First-principles data

Q: What does r2SCAN give for Ni3Fe in I4/mmm?
A: The unit-cell volume is 86.71 Å³ and the number of atoms in the cell is 8.

Task: estimate the r2SCAN+rVV10 result for LiScS2 in R-3m.
Answer: unit-cell volume (hexagonal axes, Z = 3) 212.5 Å³

Q: What does PBEsol give for Pb4Te3S in Pm-3m?
A: The unit-cell volume is 257.7 Å³, the number of formula units Z is 1 and the volume per atom is 32.21 Å³.

Q: What does MACE-MPA-0 (machine-learned potential) give for KPbAs in P63/mmc?
A: The unit-cell volume is 215.0 Å³ and the number of atoms in the cell is 6.

Task: estimate the PBEsol result for FeCo2Zn in Fm-3m.
Answer: unit-cell volume 176.3 Å³, number of formula units Z 4 and volume per atom 11.02 Å³

Q: What does r2SCAN give for La2Pd6Sn in P-3m1?
A: The unit-cell volume (Z = 1) is 180.1 Å³.

Task: estimate the PBEsol result for Cd2HgBeS4 in Pmm2.
Answer: unit-cell volume (Z = 1) 173.4 Å³

Q: What does HSE06 give for Pd3Cu in Pmm2?
A: The unit-cell volume (4 atoms) is 57.45 Å³.

Q: What does SOGGA give for Cu2CdSnTe4 in I-42m?
A: The unit-cell volume is 465.6 Å³ and the number of formula units Z is 2.

Task: estimate the r2SCAN+D3(BJ) result for CuSbPCl in P3m1.
Answer: unit-cell volume 83.62 Å³, number of atoms in the cell 4 and volume per atom 20.90 Å³

Task: estimate the MACE-MPA-0 (machine-learned potential) result for ZrPtGe2Si2 in C2.
Answer: unit-cell volume (Z = 2) 200.1 Å³ and volume per atom 16.68 Å³

Task: estimate the optB88-vdW result for PbZrSe3 in R3m.
Answer: unit-cell volume (hexagonal axes) 431.3 Å³ and number of atoms in the cell 15